First-principles data

With r2SCAN meta-GGA, we obtain for Ba3Sr2Ca8 [C2/m, No. 12] a number of electrons in occupied 5p states per Ba atom of 6.0 and a mean energy of the filled barium 5p states measured from the Fermi level of -14.60 eV.

With r²SCAN+rVV10, we obtain for BiB4O6(OH)3 [P-1, No. 2] a number of electrons in occupied 2p states per B atom of 1.1, a VBM-referenced center of mass of the occupied B 2p partial DOS of -5.32 eV, a number of electrons in occupied 2p states per O atom of 4.9 and a VBM-referenced center of mass of the occupied O 2p partial DOS of -3.40 eV.

With r²SCAN+rVV10, we obtain for Sr2ZnBiSb [P21/m] a number of electrons in occupied 3d states per Zn atom of 10, a mean energy of the filled zinc 3d states measured from the Fermi level of -7.63 eV, a number of electrons in occupied 6s states per Bi atom of 1.8, a mean energy of the filled bismuth 6s states measured from the Fermi level of -10.92 eV, a number of electrons in occupied 6p states per Bi atom of 4.7 and a mean energy of the filled bismuth 6p states measured from the Fermi level of -2.16 eV.

Calculations on barium lanthanum indate [P21/c, No. 14] with r2SCAN meta-GGA yield a number of electrons in occupied 5s states per In atom of 0.5, a VBM-referenced center of mass of the occupied In 5s partial DOS of -4.76 eV, a number of electrons in occupied 5p states per In atom of 0.7, a VBM-referenced center of mass of the occupied In 5p partial DOS of -2.70 eV, a number of electrons in occupied 2p states per O atom of 5.0 and a VBM-referenced center of mass of the occupied O 2p partial DOS of -1.42 eV.

Calculations on Sr3Mn2PuO9 [P-3m1, No. 164] with r²SCAN+U yield a number of electrons in occupied 2p states per O atom of 5.0 and a VBM-referenced center of mass of the occupied O 2p partial DOS of -3.05 eV.

Calculations on Ca5YAg6 [Cmmm, No. 65] with r2SCAN meta-GGA yield a number of electrons in occupied 4d states per Y atom of 2.4, a mean energy of the filled yttrium 4d states measured from the Fermi level of -1.63 eV, a number of electrons in occupied 4d states per Ag atom of 9.9 and a mean energy of the filled silver 4d states measured from the Fermi level of -5.05 eV.

With r2SCAN meta-GGA, we obtain for Pd6AgAs [C2/m, No. 12] a number of electrons in occupied 4p states per As atom of 3.3 and a mean energy of the filled arsenic 4p states measured from the Fermi level of -5.13 eV.

Calculations on TiFeAl5 [P4/mmm, No. 123] with r2SCAN meta-GGA yield a number of electrons in occupied 3d states per Ti atom of 3.1, a mean energy of the filled titanium 3d states measured from the Fermi level of -2.04 eV, a number of electrons in occupied 3d states per Fe atom of 7.2, a mean energy of the filled iron 3d states measured from the Fermi level of -2.02 eV, a number of electrons in occupied 3p states per Al atom of 2.2 and a mean energy of the filled aluminum 3p states measured from the Fermi level of -3.91 eV.